Task: estimate the r2SCAN meta-GGA result for orthorhombic Bi2 Mg1 O5 (Cmcm, orthorhombic).
Answer: mean Bader charge (Bi) 2.22 e, mean Bader charge (Mg) 1.77 e and mean Bader charge (O) -1.24 e

Q: What does r2SCAN meta-GGA give for orthorhombic Ca3 N3 Rh1 (Cmcm, orthorhombic)?
A: The mean Bader charge (Ca) is 1.43 e, the mean Bader charge (Rh) is 0.28 e and the mean Bader charge (N) is -1.53 e.